First-principles data

half-Heusler ZnLiAs, at 16 gigapascals | HSE06@PBE | calculated lowest direct bandgap: 2.639 eV; vs experiment: ZnLiAs (F-43m) at ambient pressure: band gap 1.5 eV (direct)